{"compound": "ordered Mg₀.₈Zn₀.₂O", "space_group": "C2/m", "system": "nitrogen replacing oxygen, Wyckoff site 4i, x = 0.4, y = 0, z = 0.1", "method": "r²SCAN with HSE06 band edges", "zero phonon line (electron capture at charge 0) [eV]": 3.26, "relaxation energy (electron capture at charge 0) [eV]": 1.10, "mean phonon energy (electron capture at charge 0) [meV]": 67, "lower bound on the Huang Rhys factor (electron capture at charge 0)": 16.3, "emission peak if radiative (electron capture at charge 0) [eV]": 2.16}
{"compound": "Cd₂(SO₄)(OH)₂", "space_group": "C2/c", "system": "lithium replacing cadmium", "method": "r²SCAN with HSE06 band edges", "remark": "further charges may be stable", "zero phonon line (electron capture at charge 0) [eV]": 2.96, "relaxation energy (electron capture at charge 0) [eV]": 1.62, "mean phonon energy (electron capture at charge 0) [meV]": 84, "classical barrier to nonradiative capture (electron capture at charge 0) [eV]": 0.28, "emission peak if radiative (electron capture at charge 0) [eV]": 1.34, "emission width at 300 K (electron capture at charge 0) [eV]": 0.90}
{"compound": "c-indium oxide", "system": "copper in an interstitial position", "method": "r²SCAN with HSE06 band edges", "zero phonon line (hole capture at charge +1) [eV]": 1.53}
{"compound": "ordered InAs₀.₅P₀.₅", "space_group": "P4̄m2", "system": "vacancy on the indium sublattice", "method": "r²SCAN+rVV10 with HSE06 band edges", "remark": "further charges may be stable", "zero phonon line (hole capture at charge -3) [eV]": 0.71, "relaxation energy (hole capture at charge -3) [eV]": 0.09, "emission peak if radiative (hole capture at charge -3) [eV]": 0.62, "emission width at 300 K (hole capture at charge -3) [eV]": 0.16}